r2SCAN gives SrCaSc2O5 in P21 a total spin moment of 0.00 μB per formula unit.

r2SCAN gives As1 O3 Sc1 in Pnma a total spin moment of 0.00 μB/formula unit.

revPBE predicts that LiNiPO4 in Pnma (remark: in its own antiferromagnetic order) has a total magnetic moment of 0.00 μB per formula unit.

r²SCAN+rVV10 predicts that Br3 Gd1 I3 Na3 in Cm (remark: the magnetic order is undecided) has a net magnetisation per formula unit of 7.0 μ_B.

PBEsol gives Al1 Si2 Sr2 in I4/mmm a net moment per formula unit of 0.00 μB.

r2SCAN predicts that In2 O5 Sn1 in I41/amd has a total magnetic moment of 0.00 μB/formula unit.

r²SCAN+rVV10 gives gold(I) chloride (AuCl) in Cmcm a total spin moment of 0.00 μB per formula unit.

r2SCAN predicts that PaRu3B in Pm-3m has a total magnetic moment of 0.00 μB/formula unit.

AM05 predicts that Fe1 Mn2 Zn1 in P4/mmm has a net magnetic moment of 6.18 μB/formula unit.

r²SCAN+U predicts that Ba2HfMoO6 in P4/mmm (remark: the magnetic order is undecided) has a net moment of 0.00 μB/formula unit.

r2SCAN gives La5 Te8 Tl1 in I-4 a net moment per formula unit of 0.00 μB.

LAK predicts that lanthanum titanium trioxide (LaTiO3) in P3m1 (remark: another spin order may be lower) has a magnetic moment of 1.0 μB per formula unit.